First-principles data

MoRuTi2 in P4/mmm, #123 | r2SCAN | energy above hull 76 meV/atom | cohesive energy 5.75 eV/atom | states at Fermi level 0.89 per eV per atom | unenhanced Sommerfeld coefficient 8.40 mJ/(mol K²) | density 8.11 g/cm³